Calculated properties

VMg<sub>2</sub>O<sub>3</sub> (#51) by r2SCAN+U → net magnetic moment 0.00 μB per formula unit
WCl<sub>3</sub> (#193) by r2SCAN+U → net magnetic moment 0.00 μB per formula unit